Simulation summary

With DFT (PBEsol), we obtain for the point defect Bi_{Si} in Heusler-type Mn3Si (25% Bi doping) (remark: doubtful) a density of states N(E) averaged over approximately EF ± 0.4 eV of 0.863 states/eV per atom, a spin polarisation near the Fermi level of 67.85 %, a total magnetization of the cell of 5.135 μ_B and a maximum site-projected spin moment of 2.581 μ_B.